Simulation summary

Task: estimate the r²SCAN result for LiAuF4 (P21/c).
Answer: ion-clamped dielectric constant (r²SCAN) 2.51

Task: estimate the r²SCAN result for Ag2CdO(CO3) (Pmn2_1).
Answer: ion-clamped dielectric constant (r²SCAN) 5.54

Q: What does r²SCAN give for gamma′-GaSe?
A: The ion-clamped dielectric constant (r²SCAN) is 6.78.
Experimentally, GaSe (phase not stated) has an electronic permittivity of 6.55.

Q: What does r²SCAN give for Ca7Hg5O6Br12 (Pm)?
A: The ion-clamped dielectric constant (r²SCAN) is 3.74.

Task: estimate the r²SCAN result for Tl2Pt3S4 (P2/m).
Answer: ion-clamped dielectric constant (r²SCAN) 15.06

Task: estimate the r²SCAN result for ordered Mg0.5Hg1.5F3 (R32).
Answer: ion-clamped dielectric constant (r²SCAN) 3.27

Q: What does r²SCAN give for Rb3MoO4F (R3m)?
A: The ion-clamped dielectric constant (r²SCAN) is 2.49.

Q: What does r²SCAN give for Li5AsS4Cl2 (Amm2)?
A: The ion-clamped dielectric constant (r²SCAN) is 3.84.

Task: estimate the r²SCAN result for Li3RhH4 (Cmcm).
Answer: ion-clamped dielectric constant (r²SCAN) 13.76

Q: What does r²SCAN give for delafossite CuRhO2?
A: The ion-clamped dielectric constant (r²SCAN) is 9.72.

Task: estimate the r²SCAN result for LiRaSF (P4/nmm).
Answer: ion-clamped dielectric constant (r²SCAN) 3.60

Task: estimate the r²SCAN result for chalcopyrite CuAlS2.
Answer: ion-clamped dielectric constant (r²SCAN) 5.97